Calculated properties

C28H28CdCl2N8 [P-1]; r²SCAN+rVV10 shifted to the HSE06 gap; long-wavelength index of refraction: 1.74; high-frequency dielectric constant: 3.04; refractive index at a wavelength of 589 nm: 1.78; Δn (long-wavelength limit): 0.102; Δn at 589 nm: 0.115; Abbe number (νd): 30
CrCoSi(101) surface [Pnma], outermost layer CrSi, subsurface Cr; DFT-r2SCAN; specific surface energy: 2.3 J/m^2
R-3m AgScO2(0001) on P63mc ZnO(0001)A; r²SCAN+rVV10; W_sep: 1.69 J/m^2; minimum atom–atom distance between film and substrate: 2.03 angstrom; interfacial dipole energy: -1.25 eV
Zn5SeS4 [I-4m2]; DFT-r2SCAN; main Raman peak position: 273 cm-1; area percentage of the strongest Raman peak: 29; Raman scattering efficiency of the most intense mode: 17 ×10⁻⁹ per cm per sr; summed Raman efficiency ΣS_i (all peaks): 58 ×10⁻⁹ per cm per sr; average electronic dielectric constant: 5.61
potassium triniobate [Cmcm], at 600 kelvin; DFT-r2SCAN; κL along a: 2.9 W m⁻¹ K⁻¹; lattice thermal conductivity κl in the b direction: 0.83 W m⁻¹ K⁻¹; phonon thermal conductivity parallel to c: 1.4 W m⁻¹ K⁻¹
Ba2AgZn2 [Amm2]; DFT-r2SCAN; elastic modulus c11: 36.4 GPa; elastic modulus c12: 19.4 GPa; elastic modulus c13: 19.5 GPa; elastic modulus c22: 49.2 GPa; elastic modulus c23: 17.9 GPa; elastic modulus c33: 26.5 GPa
BaPtZn2 [Cmcm]; DFT-r2SCAN; imaginary part of the interband dielectric function at 3 eV: 7.6; imaginary part of the interband dielectric function at 5 eV: 3.7
Ag2Al2SeS3 [C2], Si on Al's site; r²SCAN with HSE06 band edges; no. of unpaired electrons for defect charge +1: 0.00; no. of unpaired electrons for defect charge 0: 1; no. of unpaired electrons for defect charge -1: 0.00
Pb3GeHg2Te6 [Cmmm]; DFT-r2SCAN; D(E) averaged from about 0.4 eV below to about 0.4 eV above EF: 0.317 states/eV per atom
Mg2Fe3GeSi2N8 [P1]; r²SCAN+DMFT at 600 K with a fixed double counting, paramagnetic, with an assumed rate for phonons; electrical resistivity at 600 K from dynamical mean-field theory: 5261 μΩ cm
BaBi4O6Br2 [I4/mmm]; HSE06+D3(BJ) (remark: doubtful); D(E) averaged from about 0.4 eV below to about 0.4 eV above EF: 0.115 states/eV per atom
Pb3TiO5 [P2_1], Cr substituting for Ti; the study of a defect (r²SCAN, against HSE06's band edges); ΔHf of the defect at EF = E_VBM + Eg/2 in its most favorable growth limit: 0.17 eV
Bi2Si3O9 [P6_3/m], positive charge carriers (holes); r²SCAN with spin–orbit coupling; maximum PF/τ at 300 K: 6.3 ×10¹⁰ W/(m K² s); maximum PF/τ at 600 K: 16 ×10¹⁰ W/(m K² s); maximum PF/τ at 900 K: 22 ×10¹⁰ W/(m K² s)
Rb2Al2Sb2O7 [P-3m1]; DFT-HSE06; high-frequency dielectric constant: 2.91; refractive index n: 1.71; Δn: 0.093; R (below Eg): 0.068; electronic polarizability: 21.8 Å³ per formula unit
Mg3Sn7 [C2/m]; DFT-r2SCAN; N(EF) including spin-orbit coupling: 0.46 per eV per atom
cubic nickel(II) oxide, inner-shell 2p electrons of Ni atoms, reference: NiAl, in space group 221; DFT-r2SCAN; core-level binding energy referenced to the VBM: 853.09 eV; core-level shift (CLS): 0.29 eV; initial-state component of the XPS chemical shift: -0.76 eV; final-state contribution to the CLS: 1.05 eV